Simulation summary

Within r2SCAN, B-doped CoSi2/Si(001) interface, 7-fold model (B on Si site) (1.69×10¹⁴ per cm²) (remark: another sort of site lies lower; the contact is strongly strained; the reference site may not be converged; an idealized interface; this method failed its lab check) is found to have a segregation energy (from the interior of Si) of -0.32 eV, a segregation energy (from the interior of CoSi2) of -1.29 eV and a partition energy (inside CoSi2 less inside Si) of 0.98 eV.
hexagonal BaCaSn (P63mc, no. 186) was studied in r2SCAN, where its mean electron mass equals 0.26 electron masses.
rhombohedral Li2Cd2PSb (R3m, no. 160) was studied in r2SCAN, where its lowest optical phonon at the zone centre (negative if imaginary) equals 50.26 cm⁻¹.
Within r2SCAN, MgZr(BO3)2 (R-3) (at 300 K) is found to have a frequency below which heat is carried (50%) of 96 cm-1 and a frequency below which heat is carried (90%) of 252 cm-1.
Within HSE06, Mg on Y's site in Y3IrO6 (R-3) (remark: further charges may be stable) is found to have a transition level above valence band (0/-1) of 0.71 eV and a transition level below conduction band (0/-1) of 3.14 eV.
Within r2SCAN with HSE06 band edges, a V(Sr) center in double perovskite Sr2ZnMoO6 (I4/m, no. 87) (remark: further charges may be stable) is found to have a unpaired electrons (charge +3) of 1, a unpaired electrons (charge +2) of 0.00 and a unpaired electrons (charge -2) of 0.00.
Within PBEsol, tetragonal K2TlInCl8 (I-4, no. 82) (at 2 GPa) (remark: without LO-TO splitting) is found to have a top optical phonon of 319 cm⁻¹.
monoclinic barium selenate (BaSeO4) (P21/c, no. 14) was studied in r2SCAN, where its highest phonon frequency equals 937 cm-1, its highest longitudinal phonon frequency at gamma equals 937 cm-1, its mean phonon frequency equals 357 cm-1, its Debye temperature of the mean phonon frequency equals 684 K, its widest phonon gap equals 357 cm-1 and its zero point energy equals 66.3 meV/atom.
Within r2SCAN, orthorhombic Fe3Ge (Pmmn, no. 59) is found to have a field gradient Vzz (Ge) of 0.17 ×10²¹ V/m², a field gradient's asymmetry (Ge) of 0.90, a quadrupole coupling size (Ge) of 0.793 MHz and a highest NQR line (Ge) of 0.123 MHz.
KGd(CO3)2 (C2/c) was studied in r2SCAN, where its rms displacement along one axis at 0 K (K) equals 0.063 Å, its rms displacement along one axis at 0 K (Gd) equals 0.033 Å, its rms displacement along one axis at 0 K (C) equals 0.054 Å and its rms displacement along one axis at 0 K (O) equals 0.068 Å.
Within r2SCAN, orthorhombic La2Ni5Cu5 (Pmmm, no. 47) is found to have a unscreened plasma energy of free electrons of 3.72 eV, a least unscreened plasma energy over polarisations of 3.43 eV, a lowest plasmon of 11.07 eV, a plasmonic quality −ε1/ε2 at 633 nm of 0.39, a sunlight absorbed by an opaque piece of 35 % and a daylight through a 10 nm film of 23 %.
orthorhombic BaSrMgSb2 (Cmc21, no. 36) was studied in r2SCAN+rVV10, where its bulk over shear modulus equals 1.60, its longitudinal sound speed equals 3.64 km/s, its transverse sound speed equals 2.13 km/s, its mean sound speed equals 2.36 km/s, its Debye temperature equals 214 K and its minimum lattice thermal conductivity equals 0.41 W/(m K).
Interstitial Ti in Ag2Ti4O9 (C2/m) was studied in r2SCAN with HSE06 band edges (remark: further charges may be stable), where its unpaired electrons (charge +4) equals 0.00, its unpaired electrons (charge +3) equals 1, its unpaired electrons (charge +2) equals 0.00 and its unpaired electrons (charge +1) equals 1.
Ba2Zn2ClF7 (P21/m) was studied in r2SCAN, where its bulk over shear modulus equals 2.28, its longitudinal sound speed equals 4.54 km/s, its transverse sound speed equals 2.39 km/s, its mean sound speed equals 2.67 km/s, its Debye temperature equals 317 K and its minimum lattice thermal conductivity equals 0.82 W/(m K).
tetragonal CaIn (I4/mmm, no. 139) was studied in r2SCAN, where its nearest neighbours (In–In) equals 3.21 Å and its nearest neighbours (Ca–In) equals 3.33 Å.
orthorhombic La2Ir3Al9 (Cmcm, no. 63) was studied in r2SCAN, where its elastic constant (C44) equals 87.0 GPa, its elastic constant (C55) equals 91.3 GPa and its elastic constant (C66) equals 77.2 GPa.
monoclinic Ba5P5Br3 (C2/m, no. 12) was studied in r2SCAN+rVV10, where its states at the Fermi level per eV per atom of its element (Ba 5d) equals 0.088, its states at the Fermi level per eV per atom of its element (P 3p) equals 0.24 and its states at the Fermi level per eV per atom of its element (Br 4p) equals 0.005.
Within HSE06, Zr2VIn (P4/mmm) is found to have a lowest optical phonon at the zone centre (negative if imaginary) of 115.7 cm⁻¹.
Within HSE06, tetragonal Be8Cd7PbSn16P32 (P-4, no. 81) is found to have a net moment of 0.00 μB per atom.
Fm-3m Cu(100) on Fm-3m Pd(100) was studied in r2SCAN+rVV10, where its work of separation equals 3.86 J/m², its shortest distance across equals 2.46 Å and its contact potential equals -0.565 eV.
trigonal CsPuVI6 (P312, no. 149) was studied in r2SCAN+U, where its sizes of spin moments (with spin-orbit coupling, Pu) equals 4.77 μB, its sizes of spin moments (with spin-orbit coupling, V) equals 2.72 μB and its net spin moment (with spin-orbit coupling) equals 7.86 μB per formula unit.
Within r2SCAN, orthorhombic Mg3Ag2Zn (Cmmm, no. 65) is found to have an interband ε2 (0.5 eV) of 43, an interband ε2 (0.75 eV) of 35, an interband ε2 (1 eV) of 24, an interband ε2 (1.25 eV) of 26, an interband ε2 (1.5 eV) of 36 and an interband ε2 (2 eV) of 17.
Within r2SCAN, SrAgP3O9 (P-1) is found to have a mean Bader basin volume (Ag) of 18.8 Å³, a mean Bader basin volume (Sr) of 16.4 Å³, a mean Bader basin volume (P) of 2.9 Å³ and a mean Bader basin volume (O) of 16.0 Å³.
Within r2SCAN+rVV10, tetragonal NaZr4Cu2Si4P2Se2Cl (I4/mmm, no. 139) is found to have a density of 5.18 g/cm³, an energy above competing phases of 39 meV/atom, a cohesive energy of 5.24 eV/atom and a states at Fermi level of 0.15 per eV per atom.